DFT results

NbPdTi (P4/nmm) was studied in r2SCAN, where its absorption of a small sphere in water (400 to 700 nm) equals 12 μm²/μm³ and its absorption of a small sphere in water (700 to 1350 nm) equals 3.8 μm²/μm³.
Within r2SCAN, FeNiIr2 (I4/mmm) is found to have an absorption of a small sphere in water (400 to 700 nm) of 8.4 μm²/μm³ and an absorption of a small sphere in water (700 to 1350 nm) of 2.3 μm²/μm³.
Within r2SCAN, AlCuSr (P4/nmm) is found to have an absorption of a small sphere in water (400 to 700 nm) of 32 μm²/μm³ and an absorption of a small sphere in water (700 to 1350 nm) of 5.8 μm²/μm³.
Within r2SCAN, MnPt$_{2}$Zn (P4/mmm) is found to have an absorption of a small sphere in water (400 to 700 nm) of 16 μm²/μm³ and an absorption of a small sphere in water (700 to 1350 nm) of 5.0 μm²/μm³.
Bi$_{2}$PtZr$_{6}$ (P-62m) was studied in r2SCAN, where its absorption of a small sphere in water (400 to 700 nm) equals 15 μm²/μm³ and its absorption of a small sphere in water (700 to 1350 nm) equals 4.3 μm²/μm³.
Within r2SCAN, ScZr$_{3}$ (Imm2) is found to have an absorption of a small sphere in water (400 to 700 nm) of 13 μm²/μm³ and an absorption of a small sphere in water (700 to 1350 nm) of 4.5 μm²/μm³.
Within r2SCAN, Ag$_{2}$Au$_{2}$Ge (C2/m) is found to have an absorption of a small sphere in water (400 to 700 nm) of 16 μm²/μm³ and an absorption of a small sphere in water (700 to 1350 nm) of 3.6 μm²/μm³.
Within r2SCAN, CaIrAl2 (Pnma) is found to have an absorption of a small sphere in water (400 to 700 nm) of 16 μm²/μm³ and an absorption of a small sphere in water (700 to 1350 nm) of 5.0 μm²/μm³.
C$_{3}$Hf$_{2}$V$_{2}$ (C2/m) was studied in r2SCAN, where its absorption of a small sphere in water (400 to 700 nm) equals 15 μm²/μm³ and its absorption of a small sphere in water (700 to 1350 nm) equals 5.1 μm²/μm³.
AsLaNiRhSb (P4/nmm) was studied in r2SCAN, where its absorption of a small sphere in water (400 to 700 nm) equals 16 μm²/μm³ and its absorption of a small sphere in water (700 to 1350 nm) equals 6.2 μm²/μm³.
Cu$_{2}$Sc$_{2}$Sn (P4/mbm) was studied in r2SCAN, where its absorption of a small sphere in water (400 to 700 nm) equals 16 μm²/μm³ and its absorption of a small sphere in water (700 to 1350 nm) equals 4.6 μm²/μm³.
Within r2SCAN, Al$_{3}$InSr$_{2}$Zn$_{4}$ (P-4m2) is found to have an absorption of a small sphere in water (400 to 700 nm) of 14 μm²/μm³ and an absorption of a small sphere in water (700 to 1350 nm) of 7.6 μm²/μm³.
La$_{2}$O$_{4}$Pt (I4/mmm) was studied in r2SCAN, where its absorption of a small sphere in water (400 to 700 nm) equals 3.6 μm²/μm³ and its absorption of a small sphere in water (700 to 1350 nm) equals 0.85 μm²/μm³.
Within r2SCAN, L12 Pt3In (Pm-3m) is found to have an absorption of a small sphere in water (400 to 700 nm) of 12 μm²/μm³ and an absorption of a small sphere in water (700 to 1350 nm) of 4.0 μm²/μm³.
Within r2SCAN, Hf$_{2}$Ni$_{2}$Ti (Immm) is found to have an absorption of a small sphere in water (400 to 700 nm) of 16 μm²/μm³ and an absorption of a small sphere in water (700 to 1350 nm) of 4.5 μm²/μm³.
Within r2SCAN, Ga$_{6}$In$_{5}$ (C2/m) is found to have an absorption of a small sphere in water (400 to 700 nm) of 4.2 μm²/μm³ and an absorption of a small sphere in water (700 to 1350 nm) of 1.2 μm²/μm³.
Within r2SCAN, MgRh$_{3}$Sc$_{4}$ (P4/mmm) is found to have an absorption of a small sphere in water (400 to 700 nm) of 18 μm²/μm³ and an absorption of a small sphere in water (700 to 1350 nm) of 7.9 μm²/μm³.
CuNiScZr (F-43m) was studied in r2SCAN, where its absorption of a small sphere in water (400 to 700 nm) equals 19 μm²/μm³ and its absorption of a small sphere in water (700 to 1350 nm) equals 9.1 μm²/μm³.
Within r2SCAN, YRhAu2 (I-4m2) is found to have an absorption of a small sphere in water (400 to 700 nm) of 13 μm²/μm³ and an absorption of a small sphere in water (700 to 1350 nm) of 3.7 μm²/μm³.
TmCo4B (P6/mmm) was studied in r2SCAN, where its absorption of a small sphere in water (400 to 700 nm) equals 15 μm²/μm³ and its absorption of a small sphere in water (700 to 1350 nm) equals 4.1 μm²/μm³.
Within r2SCAN, MgPPd$_{2}$ (Pnma) is found to have an absorption of a small sphere in water (400 to 700 nm) of 18 μm²/μm³ and an absorption of a small sphere in water (700 to 1350 nm) of 6.8 μm²/μm³.
Within r2SCAN, CaNi (Pnma) is found to have an absorption of a small sphere in water (400 to 700 nm) of 19 μm²/μm³ and an absorption of a small sphere in water (700 to 1350 nm) of 7.0 μm²/μm³.
Within r2SCAN, Au$_{2}$Ba$_{2}$Zn$_{3}$ (C2/m) is found to have an absorption of a small sphere in water (400 to 700 nm) of 20 μm²/μm³ and an absorption of a small sphere in water (700 to 1350 nm) of 5.7 μm²/μm³.
Within r2SCAN, CuPdRhTi (F-43m) is found to have an absorption of a small sphere in water (400 to 700 nm) of 9.0 μm²/μm³ and an absorption of a small sphere in water (700 to 1350 nm) of 4.1 μm²/μm³.
AgAu$_{2}$Ca$_{2}$Zn (Ibam) was studied in r2SCAN, where its absorption of a small sphere in water (400 to 700 nm) equals 25 μm²/μm³ and its absorption of a small sphere in water (700 to 1350 nm) equals 5.4 μm²/μm³.
Ag$_{4}$Mg$_{2}$SrZn (R-3m) was studied in r2SCAN, where its absorption of a small sphere in water (400 to 700 nm) equals 19 μm²/μm³ and its absorption of a small sphere in water (700 to 1350 nm) equals 2.6 μm²/μm³.
Within r2SCAN, Al$_{7}$Ru$_{5}$Zr$_{6}$ (P6$_{3}$/mcm) is found to have an absorption of a small sphere in water (400 to 700 nm) of 14 μm²/μm³ and an absorption of a small sphere in water (700 to 1350 nm) of 4.2 μm²/μm³.
Within r2SCAN, AgGa$_{4}$Y$_{2}$Zn$_{3}$ (P-4m2) is found to have an absorption of a small sphere in water (400 to 700 nm) of 14 μm²/μm³ and an absorption of a small sphere in water (700 to 1350 nm) of 5.1 μm²/μm³.
Zr2Mo3Si4 (P21/c) was studied in r2SCAN, where its absorption of a small sphere in water (400 to 700 nm) equals 15 μm²/μm³ and its absorption of a small sphere in water (700 to 1350 nm) equals 5.0 μm²/μm³.
Pd5AuAl6 (Cmmm) was studied in r2SCAN, where its absorption of a small sphere in water (400 to 700 nm) equals 28 μm²/μm³ and its absorption of a small sphere in water (700 to 1350 nm) equals 1.8 μm²/μm³.
AuNiSe$_{2}$ (P6$_{3}$/mmc) was studied in r2SCAN, where its absorption of a small sphere in water (400 to 700 nm) equals 16 μm²/μm³ and its absorption of a small sphere in water (700 to 1350 nm) equals 8.4 μm²/μm³.
Within r2SCAN, MgIn5Ga2 (I4/mmm) is found to have an absorption of a small sphere in water (400 to 700 nm) of 3.7 μm²/μm³ and an absorption of a small sphere in water (700 to 1350 nm) of 0.93 μm²/μm³.